Task: estimate the DFT (PBEsol) result for the point defect Oᵢ in Nb₈Ni₂PdSb₄ in I4̄2m, tetragonal.
Answer: binding energy of a single interstitial O atom 1.65 eV, volume change on inserting one O atom 7.2 Å3 and ΔM_tot of the cell on adding one O atom 0.00 Bohr magnetons

Task: estimate the r2SCAN meta-GGA result for interstitial O in Ti4GaAs in P-6m2.
Answer: binding energy of a single interstitial O atom 3.25 eV, volume change on inserting one O atom 14.5 Å3 and ΔM_tot of the cell on adding one O atom 1.15 Bohr magnetons